{"formula": "rhombohedral CaZrO₃", "sg": "R3̄c, rhombohedral", "case": "(101̄1) facet, outermost layer O, subsurface Zr, from the bulk band edges", "xc": "r2SCAN", "surface ionization energy [eV]": 6.91}